HfTi$_{2}$Te$_{6}$ (space group No. 162) by r2SCAN+D3(BJ) → unit-cell volume 254.0 Å³, number of formula units Z 1
YAu$_{4}$ (space group No. 139) by vdW-DF-cx → conventional cell volume 199.7 Å³, number of formula units Z 2, volume per atom 19.97 Å³